When Bi2SeO6 in Cmce (on the lattice of Bi2TeO6) is calculated with hybrid DFT (HSE06) (remark: doubtful: the result may have an error that comes from the set-up or the analysis), the E_onset (α = 10 μm⁻¹) is 2.697 eV.